Formula; Space group; Theory; Result
Ba2SiSe5; Cm; r2SCAN+rVV10 and r2SCAN; "elastic constant (C11) 51.4 GPa; elastic constant (C12) 24.1 GPa; elastic constant (C13) 25.1 GPa; elastic constant (C22) 72.0 GPa; elastic constant (C23) 12.7 GPa; elastic constant (C33) 49.4 GPa"
yttrium(II) oxide; R-3m; r2SCAN; "elastic constant (C11) 169 GPa; elastic constant (C12) 67.0 GPa; elastic constant (C13) 77.1 GPa; elastic constant (C33) 263 GPa; elastic constant (C44) 46.4 GPa; elastic constant (C14) -9.4 GPa"
Ti2SbSe6; C2/m; r2SCAN+rVV10; "elastic constant (C11) 44.1 GPa; elastic constant (C12) 21.7 GPa; elastic constant (C13) 33.5 GPa; elastic constant (C22) 105 GPa; elastic constant (C23) 22.3 GPa; elastic constant (C33) 59.0 GPa"
Hf6AuSn; Pm-3; r2SCAN; "elastic constant (C11) 257 GPa; elastic constant (C12) 59.3 GPa; elastic constant (C44) 59.3 GPa"
MgGa6Al5; C2/m; r2SCAN; "elastic constant (C44) 17.3 GPa; elastic constant (C55) 18.2 GPa; elastic constant (C66) 12.2 GPa; elastic constant (C15) -3.6 GPa; elastic constant (C25) 1.9 GPa; elastic constant (C35) -1.4 GPa"
NiFe3V2(PO4)6; P1; r2SCAN+U; "elastic constant (C45) -3.9 GPa; elastic constant (C46) 2.0 GPa; elastic constant (C56) 10.3 GPa"
SrCaZnP2; Cmc2_1; r2SCAN; "elastic constant (C11) 131 GPa; elastic constant (C12) 38.9 GPa; elastic constant (C13) 29.6 GPa; elastic constant (C22) 101 GPa; elastic constant (C23) 39.6 GPa; elastic constant (C33) 65.8 GPa"
La2Rh2Al; Cmce; r2SCAN; "elastic constant (C11) 146 GPa; elastic constant (C12) 56.6 GPa; elastic constant (C13) 56.0 GPa; elastic constant (C22) 86.9 GPa; elastic constant (C23) 90.0 GPa; elastic constant (C33) 132 GPa"
La3NiSiS7; P1; r2SCAN; "elastic constant (C24) 2.7 GPa; elastic constant (C25) 3.9 GPa; elastic constant (C26) -1.6 GPa; elastic constant (C34) -3.5 GPa; elastic constant (C35) -3.7 GPa; elastic constant (C36) 1.5 GPa"
AuAlTe2; Pccm; r2SCAN+rVV10; "elastic constant (C44) 6.7 GPa; elastic constant (C55) 17.9 GPa; elastic constant (C66) 16.0 GPa"
Pd6In2As; P-62m; r2SCAN; "elastic constant (C11) 196 GPa; elastic constant (C12) 135 GPa; elastic constant (C13) 131 GPa; elastic constant (C33) 138 GPa; elastic constant (C44) 58.8 GPa"
Nb2Si2O8(SO4); Cc; r2SCAN; elastic constant (C46) -11.6 GPa
LaNiAl9; P6_3/mmc; r2SCAN; "elastic constant (C11) 110 GPa; elastic constant (C12) 72.6 GPa; elastic constant (C13) 63.0 GPa; elastic constant (C33) 180 GPa; elastic constant (C44) 50.7 GPa"
Sr2ZnSi3; Fmmm; r2SCAN; "elastic constant (C44) 43.0 GPa; elastic constant (C55) 55.9 GPa; elastic constant (C66) 42.6 GPa"
CaMgGe2O6; C2/c; r2SCAN; "elastic constant (C11) 206 GPa; elastic constant (C12) 70.7 GPa; elastic constant (C13) 66.1 GPa; elastic constant (C22) 154 GPa; elastic constant (C23) 62.8 GPa; elastic constant (C33) 220 GPa"
HfNiP; Pnma; r2SCAN; "elastic constant (C44) 132 GPa; elastic constant (C55) 94.6 GPa; elastic constant (C66) 90.6 GPa"